Crystal & Symmetry & System & Functional & Volume [Å³/atom] \\
\hline
AgSe2O5 & C2/c & -3% biaxial strain in the (001) plane & rev-vdW-DF2 & 15 \\
Li$_{2}$(BF$_{4}$)F & No. 141 & - & r2SCAN & 10 \\
Ag2BeGeTe3Se & P1 & - & PBEsol & 26 \\
Mg$_{15}$Hf$_{48}$SnN$_{16}$ & No. 42 & - & r2SCAN & 18 \\